Computed values

crystal & space group & case & functional & median energy of the optical transitions [eV] & energy relative to the unstrained cell [meV/atom] & mean in-plane stress, positive in tension [GPa] \\
\hline
Zn3Al2S5Se & R3 & +1% biaxial strain in the (0001) plane & r²SCAN & 6.865 & 1.218 & 0.989 \\